| Compound | Symmetry | System | Functional | Remark | Theoretical energy gap [eV] | measured |
|---|---|---|---|---|---|---|
| V₃Ru | Fm3̄m | - | r2SCAN meta-GGA | - | 0.0 | - |
| Bi₃SeBr₇ | P3m1 | - | r2SCAN+rVV10 | - | 2.5 | - |
| Rh₂(SeO₃)₃ | P6₃/m | - | HSE06 hybrid DFT | - | 3.4 | - |
| BaMo₆Te₃S₃ | P6̄ | - | HSE06 hybrid DFT | - | 0.1 | - |
| Sc2VRu5Si2 | P4/mbm | - | r2SCAN meta-GGA | - | 0.0 | - |
| α-GeSe | Pnma | -1.5% biaxial strain in the (001) plane | HSE06 hybrid DFT | - | 1.3 | unstrained GeSe (Pnma): band gap = 1.08 eV (indirect) |
| mullite-type PrMn₂O₅ | - | - | HSE06 hybrid DFT | 4f levels left out | 3.1 | - |
| CsLaSnBr₆ | P312 | - | HSE06 hybrid DFT | - | 4.1 | - |
| CsRb₃Zn₂Pb₂ | Pm | - | HSE06 hybrid DFT | - | 0.5 | - |
| AsSe₂ | C2/m | - | HSE06 hybrid DFT | - | 1.1 | - |
| Mg₃In₂AlP₃Se₂S | Pmn2₁ | - | r2SCAN+rVV10 | - | 2.1 | - |
| Pb₄CdS₅ | R3̄m | lattice parameters set to Pb₄CdSe₅ values | B1WC | - | 1.3 | - |
| Sr₅Bi₂O₂ | P4/mmm | - | HSE06 hybrid DFT | - | 1.2 | - |
| BaCaW₂O₈ | I4̄m2 | lattice parameters set to BaSrW₂O₈ values | DSH | - | 8.4 | - |
| C₂₀H₂₄N₂O₁₄Rb₂ | P1̄ | - | HSE06 hybrid DFT | - | 2.5 | - |
| Na₆SbO₅I | F4̄3m | - | HSE06 hybrid DFT | - | 2.9 | - |